DFT results

According to r²SCAN+rVV10, As-Te-S glass (34 at.% Te and 27 at.% S, balance As) (remark: a learned potential made the glass) has a density of 4.509 g/cm³, a Young's modulus of 18.027 GPa, a mean coordination of 2.427, a mean bond length of 2.492 Å and a formation energy of 0.035 eV/atom. At the r²SCAN level, FeRuAlSi (F-43m) shows a mean Bader charge (Fe) of -0.62 e, a mean Bader charge (Ru) of -1.96 e, a mean Bader charge (Al) of 2.19 e and a mean Bader charge (Si) of 0.39 e. According to vdW-DF-cx, NbTe5 (Cmcm) has an energy of formation of -0.22 eV per atom. According to r²SCAN, P2S6Zr (P4_2/m) (calculated at 600 K) has a frequency below which heat is carried in 100 nm grains (50%) of 41 cm-1 and a frequency below which heat is carried in 100 nm grains (90%) of 160 cm-1.